1. YRhPt2Ge2 [P-3m1, #164]: r²SCAN volume 17.3 Å³ per atom
2. β-(AlxGa1−x)2O3 (x = 0.125)/β-AlxIn1−xGaO3 (x = 0.75) interface, strained to β-Al0.5Ga1.5O3 (001): a dielectric-dependent hybrid+SOC (remark: this method failed a lab check: barrier for holes) hole barrier from the first layer into the second 0.0170 eV
3. CuPdRh2O6 [Cmmm, #65]: r²SCAN+U reflectance (450 nm) 35 %, reflectance (550 nm) 30 %, reflectance (633 nm) 31 %, reflectance (650 nm) 30 %
4. LiInF4 [Pbcn], at 300 K: r²SCAN frequency below which heat is carried in 100 nm grains (50%) 70 cm-1, frequency below which heat is carried in 100 nm grains (90%) 201 cm-1